Within G₀W₀@r²SCAN, KLiBa2Th4N3F13 in Cmmm is found to have a computed G₀W₀ quasiparticle band gap of 5.56 eV.

tetragonal ScBiO₄ in I4₁md, No. 109 was studied in G₀W₀@r²SCAN, where its computed G₀W₀ quasiparticle band gap equals 1.54 eV.

Within G₀W₀@r²SCAN, monoclinic InBiS in C2/m, No. 12 is found to have a computed G₀W₀ quasiparticle band gap of 0.87 eV.